DFT results

According to DFT-HSE06, PdAuSn4 [P4/mmm] has a cell volume V (6 atoms) of 143.6 Å³ and a volume per atom of 23.93 Å³.
At the DFT-r2SCAN level, Sb3Te3O [P63/m] shows a unit cell volume (Z = 2) of 429.8 Å³.
According to PBE+D3(BJ), MoReS2Se2 [P3m1] has a unit cell volume (Z = 1) of 109.0 Å³.
At the rev-vdW-DF2 level, Ti2S3Se [P3m1] shows a cell volume of 116.5 Å³ and a number of atoms in the cell of 6.
According to r2SCAN+U, BeCrO4 [I-4] has a unit-cell volume of 178.0 Å³ and a number of formula units Z of 2.
At the DFT-r2SCAN level, Co2GeSb3 [Pm] shows a unit cell volume (Z = 1) of 113.9 Å³.
At the r2SCAN+D4 level, BaGa2Se4 [Cccm] shows a volume of the conventional unit cell (Z = 4) of 807.1 Å³.
At the DFT-PBEsol level, ScZr5N6 [C2/m] shows a unit cell volume (24 atoms) of 280.1 Å³ and a volume per atom of 11.67 Å³.
At the DFT-r2SCAN level, ZrPd5Pt6 [Immm] shows a unit cell volume (Z = 2) of 371.3 Å³ and a volume per atom of 15.47 Å³.
According to MACE-MPA-0 (machine-learned potential), Ba2ZrTiN4 [P4mm] has a cell volume V of 140.9 Å³ and a number of formula units Z of 1.
According to DFT-r2SCAN, TaNb3C2P2 [P3m1] has a unit-cell volume of 108.9 Å³ and a number of atoms in the cell of 8.
At the PET-OMat-S (machine-learned potential) level, InGaAlP3 [P63mc] shows a cell volume V of 271.9 Å³, a number of formula units Z of 2 and a volume per atom of 22.66 Å³.
At the MACE-MPA-0+D3(BJ) (machine-learned potential) level, HfTiN2Br2 [P2/m] shows a unit cell volume (12 atoms) of 213.3 Å³ and a volume per atom of 17.78 Å³.
At the DFT-r2SCAN level, CsRbCa2Bi2 [P4mm] shows a unit cell volume (6 atoms) of 267.1 Å³.
At the DFT-HSE06 level, TbBi2O4Cl [P4/mmm] shows a cell volume of 134.4 Å³ and a number of formula units Z of 1.
At the DFT-HSE06 level, La2In3Ge [Pmm2] shows a unit cell volume of 166.3 Å³ and a number of atoms in the cell of 6.
According to r2SCAN+U, SrFeMoO4 [Pmc21] has a cell volume V (Z = 4) of 337.4 Å³ and a volume per atom of 12.05 Å³.
At the rVV10 level, Pb5S4Te [I4/m] shows a unit cell volume of 583.4 Å³ and a number of formula units Z of 2.
According to r2SCAN+SOC, WAg [Cmme] has a unit-cell volume of 132.3 Å³ and a number of atoms in the cell of 8.
At the r2SCAN+rVV10 level, NiGaSbS4 [P-42m] shows a volume of the conventional unit cell of 164.7 Å³, a number of atoms in the cell of 7 and a volume per atom of 23.53 Å³.
At the EAM (force field) level, WPt2Co [Cmcm] shows a conventional cell volume of 234.3 Å³, a number of atoms in the cell of 16 and a volume per atom of 14.64 Å³.
According to DFT-PBEsol, PdAu6In [I4/mmm] has a conventional cell volume of 272.7 Å³ and a number of atoms in the cell of 16.
According to BEEF-vdW, Li15Cu8Ge6 [R-3m] has a unit cell volume (hexagonal axes) of 1187 Å³ and a number of atoms in the cell of 87.
At the DFT-r2SCAN level, PdPtBiI [P3m1] shows a volume of the conventional unit cell of 94.32 Å³, a number of atoms in the cell of 4 and a volume per atom of 23.58 Å³.